First-principles data

| crystal | symmetry | method | remark | result |
|---|---|---|---|---|
| GeAs2Se4 | R-3m | r²SCAN + SOC | The undoped crystal's own electrons and holes change the coefficient by 10 μV/K or more up to 10¹⁸ per cm³ at 600 K and up to 10¹⁹ at 900 K, and the second set's often at heavier doping and lower temperature too. Those values, of which some even have their sign reversed, hang on the gap, and on giving electrons and holes the same relaxation time. r2SCAN usually makes a gap too narrow. HSE06 gives these bands a gap of 0.75 eV | undoped conductivity over relaxation time (a, 300 K) 7.6e-05 ×10¹⁸ per Ω m s; undoped conductivity over relaxation time (a, 600 K) 0.066 ×10¹⁸ per Ω m s; undoped conductivity over relaxation time (a, 900 K) 0.82 ×10¹⁸ per Ω m s; undoped conductivity over relaxation time (c, 300 K) 4.5e-05 ×10¹⁸ per Ω m s; undoped conductivity over relaxation time (c, 600 K) 0.037 ×10¹⁸ per Ω m s; undoped conductivity over relaxation time (c, 900 K) 0.44 ×10¹⁸ per Ω m s |
| B1 LaAs | - | HSE06 + SOC | - | undoped conductivity over relaxation time (300 K) 8.9 ×10¹⁸ per Ω m s; undoped conductivity over relaxation time (600 K) 12 ×10¹⁸ per Ω m s; undoped conductivity over relaxation time (900 K) 16 ×10¹⁸ per Ω m s |
| CsNdTe2 | R-3m | DFT-HSE06 | - | undoped conductivity over relaxation time (a, 900 K) 0.00012 ×10¹⁸ per Ω m s; undoped conductivity over relaxation time (c, 900 K) 4e-05 ×10¹⁸ per Ω m s |
| PtGeSe | Pca21 | HSE06 + SOC | - | undoped conductivity over relaxation time (a, 600 K) 0.0016 ×10¹⁸ per Ω m s; undoped conductivity over relaxation time (a, 900 K) 0.055 ×10¹⁸ per Ω m s; undoped conductivity over relaxation time (b, 600 K) 0.0016 ×10¹⁸ per Ω m s; undoped conductivity over relaxation time (b, 900 K) 0.055 ×10¹⁸ per Ω m s; undoped conductivity over relaxation time (c, 600 K) 0.0016 ×10¹⁸ per Ω m s; undoped conductivity over relaxation time (c, 900 K) 0.059 ×10¹⁸ per Ω m s |
| Li2Sb | P-62c | r²SCAN + SOC | The undoped crystal's own electrons and holes change the coefficient by 10 μV/K or more up to 10²¹ per cm³ at 300 K, up to 10²¹ at 600 K and up to 10²¹ at 900 K, and the second set's often at heavier doping and lower temperature too. Those values, of which some even have their sign reversed, hang on the overlap, and on giving electrons and holes the same relaxation time. r2SCAN can close a real gap. HSE06 gives these bands no gap | undoped conductivity over relaxation time (a, 300 K) 7.1 ×10¹⁸ per Ω m s; undoped conductivity over relaxation time (a, 600 K) 6.8 ×10¹⁸ per Ω m s; undoped conductivity over relaxation time (a, 900 K) 6.9 ×10¹⁸ per Ω m s; undoped conductivity over relaxation time (c, 300 K) 480 ×10¹⁸ per Ω m s; undoped conductivity over relaxation time (c, 600 K) 500 ×10¹⁸ per Ω m s; undoped conductivity over relaxation time (c, 900 K) 520 ×10¹⁸ per Ω m s |
| BiPd2O4 | P-1 | HSE06 + SOC | - | undoped conductivity over relaxation time (best conducting, 300 K) 0.00079 ×10¹⁸ per Ω m s; undoped conductivity over relaxation time (best conducting, 600 K) 0.30 ×10¹⁸ per Ω m s; undoped conductivity over relaxation time (best conducting, 900 K) 2.6 ×10¹⁸ per Ω m s; undoped conductivity over relaxation time (second, 300 K) 0.00038 ×10¹⁸ per Ω m s; undoped conductivity over relaxation time (second, 600 K) 0.13 ×10¹⁸ per Ω m s; undoped conductivity over relaxation time (second, 900 K) 0.96 ×10¹⁸ per Ω m s |
| AuSb2S2 | P21/m | r²SCAN + SOC | The undoped crystal's own electrons and holes change the coefficient by 10 μV/K or more up to 10²¹ per cm³ at 300 K, up to 10²¹ at 600 K and up to 10²¹ at 900 K, and the second set's often at heavier doping and lower temperature too. Those values hang on the overlap, and on giving electrons and holes the same relaxation time. r2SCAN can close a real gap. HSE06 gives these bands no gap | undoped conductivity over relaxation time (third, 300 K) 8.3 ×10¹⁸ per Ω m s; undoped conductivity over relaxation time (third, 600 K) 8.4 ×10¹⁸ per Ω m s; undoped conductivity over relaxation time (third, 900 K) 8.9 ×10¹⁸ per Ω m s |
| LaIrO3 | Pnma | r²SCAN + SOC | The undoped crystal's own electrons and holes change the coefficient by 10 μV/K or more up to 10¹⁹ per cm³ at 900 K, and the second set's often at heavier doping and lower temperature too. Those values hang on the gap, and on giving electrons and holes the same relaxation time. r2SCAN usually makes a gap too narrow. HSE06 gives these bands a gap of 2.16 eV | undoped conductivity over relaxation time (a, 600 K) 0.00048 ×10¹⁸ per Ω m s; undoped conductivity over relaxation time (a, 900 K) 0.027 ×10¹⁸ per Ω m s; undoped conductivity over relaxation time (b, 600 K) 0.00037 ×10¹⁸ per Ω m s; undoped conductivity over relaxation time (b, 900 K) 0.020 ×10¹⁸ per Ω m s; undoped conductivity over relaxation time (c, 600 K) 0.00047 ×10¹⁸ per Ω m s; undoped conductivity over relaxation time (c, 900 K) 0.025 ×10¹⁸ per Ω m s |
| AgCuS | Cmcm | HSE06 + SOC | - | undoped conductivity over relaxation time (600 K) 0.00022 ×10¹⁸ per Ω m s; undoped conductivity over relaxation time (900 K) 0.013 ×10¹⁸ per Ω m s |
| KTiPSe5 | C2/m | HSE06 + SOC | - | undoped conductivity over relaxation time (best conducting, 900 K) 0.00080 ×10¹⁸ per Ω m s; undoped conductivity over relaxation time (second, 900 K) 0.00033 ×10¹⁸ per Ω m s; undoped conductivity over relaxation time (third, 900 K) 0.00012 ×10¹⁸ per Ω m s |
| GaSe | P-6m2 | r²SCAN + SOC | - | undoped conductivity over relaxation time (900 K) 0.0011 ×10¹⁸ per Ω m s |
| Au2TeS | Cm | r²SCAN + SOC | The undoped crystal's own electrons and holes change the coefficient by 10 μV/K or more up to 10²⁰ per cm³ at 300 K, up to 10²¹ at 600 K and up to 10²¹ at 900 K, and the second set's often at heavier doping and lower temperature too. Those values, of which some even have their sign reversed, hang on the overlap, and on giving electrons and holes the same relaxation time. r2SCAN can close a real gap. HSE06 gives these bands no gap | undoped conductivity over relaxation time (300 K) 24 ×10¹⁸ per Ω m s; undoped conductivity over relaxation time (600 K) 28 ×10¹⁸ per Ω m s; undoped conductivity over relaxation time (900 K) 35 ×10¹⁸ per Ω m s |
| Al2CS | P-4m2 | r²SCAN + SOC | The undoped crystal's own electrons and holes change the coefficient by 10 μV/K or more up to 10¹⁸ per cm³ at 900 K, and the second set's often at heavier doping and lower temperature too. Those values hang on the gap, and on giving electrons and holes the same relaxation time. r2SCAN usually makes a gap too narrow. HSE06 gives these bands a gap of 1.18 eV | undoped conductivity over relaxation time (a, 600 K) 0.0014 ×10¹⁸ per Ω m s; undoped conductivity over relaxation time (a, 900 K) 0.045 ×10¹⁸ per Ω m s; undoped conductivity over relaxation time (c, 600 K) 0.0016 ×10¹⁸ per Ω m s; undoped conductivity over relaxation time (c, 900 K) 0.046 ×10¹⁸ per Ω m s |
| RuSbAs | Pmn21 | r²SCAN + SOC | The undoped crystal's own electrons and holes change the coefficient by 10 μV/K or more up to 10¹⁹ per cm³ at 600 K and up to 10²⁰ at 900 K, and the second set's often at heavier doping and lower temperature too. Those values hang on the gap, and on giving electrons and holes the same relaxation time. r2SCAN usually makes a gap too narrow. HSE06 gives these bands a gap of 0.72 eV | undoped conductivity over relaxation time (c, 300 K) 0.0013 ×10¹⁸ per Ω m s; undoped conductivity over relaxation time (c, 600 K) 0.19 ×10¹⁸ per Ω m s; undoped conductivity over relaxation time (c, 900 K) 1.4 ×10¹⁸ per Ω m s |
| Cu2ZnSiTeSe3 | Cm | r²SCAN + SOC | The undoped crystal's own electrons and holes change the coefficient by 10 μV/K or more up to 10¹⁸ per cm³ at 600 K and up to 10¹⁹ at 900 K, and the second set's often at heavier doping and lower temperature too. Those values, of which some even have their sign reversed, hang on the gap, and on giving electrons and holes the same relaxation time. r2SCAN usually makes a gap too narrow. HSE06 gives these bands a gap of 1.27 eV | undoped conductivity over relaxation time (best conducting, 600 K) 0.011 ×10¹⁸ per Ω m s; undoped conductivity over relaxation time (best conducting, 900 K) 0.18 ×10¹⁸ per Ω m s; undoped conductivity over relaxation time (second, 600 K) 0.0068 ×10¹⁸ per Ω m s; undoped conductivity over relaxation time (second, 900 K) 0.11 ×10¹⁸ per Ω m s; undoped conductivity over relaxation time (third, 600 K) 0.0056 ×10¹⁸ per Ω m s; undoped conductivity over relaxation time (third, 900 K) 0.090 ×10¹⁸ per Ω m s |
| LaAsP4 | P21/m | r²SCAN + SOC | The undoped crystal's own electrons and holes change the coefficient by 10 μV/K or more up to 10¹⁸ per cm³ at 300 K, up to 10¹⁹ at 600 K and up to 10²⁰ at 900 K, and the second set's often at heavier doping and lower temperature too. Those values, of which some even have their sign reversed, hang on the gap, and on giving electrons and holes the same relaxation time. r2SCAN usually makes a gap too narrow. HSE06 gives these bands a gap of 0.63 eV | undoped conductivity over relaxation time (third, 600 K) 0.26 ×10¹⁸ per Ω m s; undoped conductivity over relaxation time (third, 900 K) 1.2 ×10¹⁸ per Ω m s |
| Mg9Si5 | P63/m | HSE06 + SOC | - | undoped conductivity over relaxation time (a, 300 K) 0.047 ×10¹⁸ per Ω m s; undoped conductivity over relaxation time (a, 600 K) 0.71 ×10¹⁸ per Ω m s; undoped conductivity over relaxation time (a, 900 K) 2.4 ×10¹⁸ per Ω m s; undoped conductivity over relaxation time (c, 300 K) 0.12 ×10¹⁸ per Ω m s; undoped conductivity over relaxation time (c, 600 K) 2.0 ×10¹⁸ per Ω m s; undoped conductivity over relaxation time (c, 900 K) 6.8 ×10¹⁸ per Ω m s |
| Ta2Rh2InSb | I-42d | r²SCAN + SOC | The undoped crystal's own electrons and holes change the coefficient by 10 μV/K or more up to 10¹⁹ per cm³ at 900 K, and the second set's often at heavier doping and lower temperature too. Those values hang on the gap, and on giving electrons and holes the same relaxation time. HSE06 gives these bands a gap of 1.21 eV | undoped conductivity over relaxation time (a, 600 K) 0.0017 ×10¹⁸ per Ω m s; undoped conductivity over relaxation time (a, 900 K) 0.051 ×10¹⁸ per Ω m s; undoped conductivity over relaxation time (c, 600 K) 0.00076 ×10¹⁸ per Ω m s; undoped conductivity over relaxation time (c, 900 K) 0.026 ×10¹⁸ per Ω m s |
| AgInF4 | P21/c | r²SCAN + SOC | The undoped crystal's own electrons and holes change the coefficient by 10 μV/K or more up to 10¹⁸ per cm³ at 900 K, and the second set's often at heavier doping and lower temperature too. Those values hang on the gap, and on giving electrons and holes the same relaxation time. r2SCAN usually makes a gap too narrow. HSE06 gives these bands a gap of 2.61 eV; The holes are so heavy that they may hop rather than move in bands, which the calculation assumes | undoped conductivity over relaxation time (900 K) 0.010 ×10¹⁸ per Ω m s |
| Bi2Se2S | R-3m | HSE06 + SOC | - | undoped conductivity over relaxation time (a, 300 K) 0.041 ×10¹⁸ per Ω m s; undoped conductivity over relaxation time (a, 600 K) 0.44 ×10¹⁸ per Ω m s; undoped conductivity over relaxation time (a, 900 K) 1.5 ×10¹⁸ per Ω m s; undoped conductivity over relaxation time (c, 300 K) 0.017 ×10¹⁸ per Ω m s; undoped conductivity over relaxation time (c, 600 K) 0.15 ×10¹⁸ per Ω m s; undoped conductivity over relaxation time (c, 900 K) 0.45 ×10¹⁸ per Ω m s |
| SrCaAs2 | P-62m | r²SCAN + SOC | The undoped crystal's own electrons and holes change the coefficient by 10 μV/K or more up to 10¹⁸ per cm³ at 300 K, up to 10¹⁹ at 600 K and up to 10²⁰ at 900 K, and the second set's often at heavier doping and lower temperature too. Those values, of which some even have their sign reversed, hang on the gap, and on giving electrons and holes the same relaxation time. r2SCAN usually makes a gap too narrow. HSE06 gives these bands a gap of 0.57 eV | undoped conductivity over relaxation time (300 K) 0.023 ×10¹⁸ per Ω m s; undoped conductivity over relaxation time (600 K) 0.84 ×10¹⁸ per Ω m s; undoped conductivity over relaxation time (900 K) 3.4 ×10¹⁸ per Ω m s |
| Sr2GeTe2S2 | P21/m | HSE06 + SOC | - | undoped conductivity over relaxation time (best conducting, 600 K) 0.00047 ×10¹⁸ per Ω m s; undoped conductivity over relaxation time (best conducting, 900 K) 0.022 ×10¹⁸ per Ω m s; undoped conductivity over relaxation time (second, 600 K) 0.00024 ×10¹⁸ per Ω m s; undoped conductivity over relaxation time (second, 900 K) 0.010 ×10¹⁸ per Ω m s; undoped conductivity over relaxation time (third, 600 K) 0.00010 ×10¹⁸ per Ω m s; undoped conductivity over relaxation time (third, 900 K) 0.0043 ×10¹⁸ per Ω m s |
| ScAgGe | P-62m | HSE06 + SOC | - | undoped conductivity over relaxation time (300 K) 35 ×10¹⁸ per Ω m s; undoped conductivity over relaxation time (600 K) 39 ×10¹⁸ per Ω m s; undoped conductivity over relaxation time (900 K) 44 ×10¹⁸ per Ω m s |
| Ag2TiO3 | C2/c | r²SCAN + SOC | - | undoped conductivity over relaxation time (best conducting, 900 K) 0.00059 ×10¹⁸ per Ω m s; undoped conductivity over relaxation time (second, 900 K) 0.00055 ×10¹⁸ per Ω m s; undoped conductivity over relaxation time (third, 900 K) 0.00026 ×10¹⁸ per Ω m s |
| HgZnSeS | R3m | r²SCAN + SOC | The undoped crystal's own electrons and holes change the coefficient by 10 μV/K or more up to 10¹⁸ per cm³ at 600 K and up to 10¹⁹ at 900 K, and the second set's often at heavier doping and lower temperature too. Those values hang on the gap, and on giving electrons and holes the same relaxation time. r2SCAN usually makes a gap too narrow. HSE06 gives these bands a gap of 1.18 eV | undoped conductivity over relaxation time (a, 600 K) 0.011 ×10¹⁸ per Ω m s; undoped conductivity over relaxation time (a, 900 K) 0.15 ×10¹⁸ per Ω m s; undoped conductivity over relaxation time (c, 600 K) 0.011 ×10¹⁸ per Ω m s; undoped conductivity over relaxation time (c, 900 K) 0.14 ×10¹⁸ per Ω m s |
| Zr2Pd2InBi | I-42d | r²SCAN + SOC | The undoped crystal's own electrons and holes change the coefficient by 10 μV/K or more up to 10¹⁹ per cm³ at 600 K and up to 10²⁰ at 900 K, and the second set's often at heavier doping and lower temperature too. Those values, of which some even have their sign reversed, hang on the gap, and on giving electrons and holes the same relaxation time. HSE06 gives these bands a gap of 0.56 eV | undoped conductivity over relaxation time (a, 300 K) 0.00038 ×10¹⁸ per Ω m s; undoped conductivity over relaxation time (a, 600 K) 0.12 ×10¹⁸ per Ω m s; undoped conductivity over relaxation time (a, 900 K) 0.99 ×10¹⁸ per Ω m s; undoped conductivity over relaxation time (c, 300 K) 0.00038 ×10¹⁸ per Ω m s; undoped conductivity over relaxation time (c, 600 K) 0.11 ×10¹⁸ per Ω m s; undoped conductivity over relaxation time (c, 900 K) 0.90 ×10¹⁸ per Ω m s |
| Au2SbS2 | C2/m | HSE06 + SOC | - | undoped conductivity over relaxation time (600 K) 0.00012 ×10¹⁸ per Ω m s; undoped conductivity over relaxation time (900 K) 0.010 ×10¹⁸ per Ω m s |
| Ag2CdSiTe2Se2 | Fmm2 | HSE06 + SOC | - | undoped conductivity over relaxation time (600 K) 0.00064 ×10¹⁸ per Ω m s; undoped conductivity over relaxation time (900 K) 0.023 ×10¹⁸ per Ω m s |
| MgCd7O8 | P3m1 | r²SCAN + SOC | The undoped crystal's own electrons and holes change the coefficient by 10 μV/K or more up to 10¹⁹ per cm³ at 600 K and up to 10²⁰ at 900 K, and the second set's often at heavier doping and lower temperature too. Those values, of which some even have their sign reversed, hang on the gap, and on giving electrons and holes the same relaxation time. r2SCAN usually makes a gap too narrow. HSE06 gives these bands a gap of 1.45 eV | undoped conductivity over relaxation time (a, 300 K) 0.00018 ×10¹⁸ per Ω m s; undoped conductivity over relaxation time (a, 600 K) 0.060 ×10¹⁸ per Ω m s; undoped conductivity over relaxation time (a, 900 K) 0.51 ×10¹⁸ per Ω m s; undoped conductivity over relaxation time (c, 300 K) 0.00014 ×10¹⁸ per Ω m s; undoped conductivity over relaxation time (c, 600 K) 0.051 ×10¹⁸ per Ω m s; undoped conductivity over relaxation time (c, 900 K) 0.44 ×10¹⁸ per Ω m s |
| Bi2S3 | R-3c | r²SCAN + SOC | The undoped crystal's own electrons and holes change the coefficient by 10 μV/K or more up to 10¹⁸ per cm³ at 600 K and up to 10¹⁹ at 900 K, and the second set's often at heavier doping and lower temperature too. Those values hang on the gap, and on giving electrons and holes the same relaxation time. r2SCAN usually makes a gap too narrow. HSE06 gives these bands a gap of 0.86 eV | undoped conductivity over relaxation time (600 K) 0.017 ×10¹⁸ per Ω m s; undoped conductivity over relaxation time (900 K) 0.24 ×10¹⁸ per Ω m s |
| KCuZrSe3 | Cmcm | HSE06 + SOC | - | undoped conductivity over relaxation time (600 K) 0.00095 ×10¹⁸ per Ω m s; undoped conductivity over relaxation time (900 K) 0.036 ×10¹⁸ per Ω m s |
| HfZrTiNi3PdAs4 | Pm | HSE06 + SOC | - | undoped conductivity over relaxation time (best conducting, 300 K) 29 ×10¹⁸ per Ω m s; undoped conductivity over relaxation time (best conducting, 600 K) 32 ×10¹⁸ per Ω m s; undoped conductivity over relaxation time (best conducting, 900 K) 38 ×10¹⁸ per Ω m s; undoped conductivity over relaxation time (second, 300 K) 15 ×10¹⁸ per Ω m s; undoped conductivity over relaxation time (second, 600 K) 17 ×10¹⁸ per Ω m s; undoped conductivity over relaxation time (second, 900 K) 19 ×10¹⁸ per Ω m s |